Task: estimate the r2SCAN+U result for orthorhombic F8 Ga1 Mo1 Na2 (Cmmm, orthorhombic).
Answer: dNN(Ga–F) 1.83 Å, dNN(Mo–F) 2.02 Å and dNN(Na–F) 2.20 Å

Task: estimate the DFT (r2SCAN) result for triclinic Bi2 Na4 O5 (P1̄, triclinic).
Answer: dNN(Bi–O) 2.03 Å and dNN(Na–O) 2.25 Å

Q: What does DFT (r2SCAN) give for monoclinic O5 Sc2 Se1 (P2₁/c, monoclinic)?
A: The dNN(Se–O) is 1.67 Å and the dNN(Sc–O) is 2.01 Å.

Q: What does r2SCAN+rVV10 give for monoclinic In1 S2 Sb1 Se1 (P2₁/m, monoclinic)?
A: The dNN(In–S) is 2.45 Å, the dNN(Sb–S) is 2.55 Å and the dNN(In–Se) is 2.56 Å.

Task: estimate the r2SCAN+rVV10 result for rhombohedral Cr1 Mn3 Se8 (R3̄m, rhombohedral).
Answer: dNN(Mn–Se) 2.48 Å and dNN(Cr–Se) 2.50 Å

Task: estimate the DFT (r2SCAN) result for Nd2WO6 (P212121).
Answer: dNN(W–O) 1.85 Å and dNN(Nd–O) 2.33 Å

Q: What does DFT (r2SCAN) give for orthorhombic F1 Na2 O3 P1 (P2₁2₁2₁, orthorhombic)?
A: The dNN(P–O) is 1.51 Å, the dNN(P–F) is 1.61 Å, the dNN(Na–O) is 2.26 Å and the dNN(Na–F) is 2.27 Å.

Q: What does DFT (r2SCAN) give for BaAu6Al (R-3m)?
A: The dNN(Au–Al) is 2.52 Å and the dNN(Ba–Au) is 3.43 Å.

Q: What does r2SCAN+rVV10 give for monoclinic Cs1 Gd1 Ni1 S3 (P2₁/m, monoclinic)?
A: The dNN(Ni–S) is 2.24 Å, the dNN(Gd–S) is 2.72 Å and the dNN(Cs–S) is 3.48 Å.

Q: What does DFT (r2SCAN) give for tetragonal Be1 H2 O2 (P4₁2₁2, tetragonal)?
A: The dNN(O–H) is 0.97 Å and the dNN(Be–O) is 1.63 Å.

Q: What does DFT (r2SCAN) give for orthorhombic As1 La1 N1 Zn2 (Cmcm, orthorhombic)?
A: The dNN(Zn–N) is 1.95 Å, the dNN(Zn–As) is 2.60 Å and the dNN(La–N) is 2.80 Å.

Task: estimate the DFT (r2SCAN) result for tetragonal Cu2 In1 Ir1 (P4/mmm, tetragonal).
Answer: NN Cu–Cu separation 2.72 Å and dNN(Ir–In) 2.72 Å

Q: What does DFT (r2SCAN) give for monoclinic Co3 Fe4 (C2/m, monoclinic)?
A: The dNN(Fe–Co) is 2.44 Å.

Task: estimate the DFT (r2SCAN) result for rhombohedral Ca1 La2 Pt9 (R3̄m, rhombohedral).
Answer: NN Pt–Pt separation 2.70 Å, dNN(La–Pt) 3.09 Å and dNN(Ca–Pt) 3.14 Å

Task: estimate the DFT (r2SCAN) result for Ag3SnF7 (Cm).
Answer: dNN(Sn–F) 1.97 Å and dNN(Ag–F) 2.34 Å

Task: estimate the DFT (r2SCAN) result for monoclinic K1 O12 P4 Rh1 (C2/m, monoclinic).
Answer: dNN(P–O) 1.47 Å, dNN(Rh–O) 2.01 Å and dNN(K–O) 2.73 Å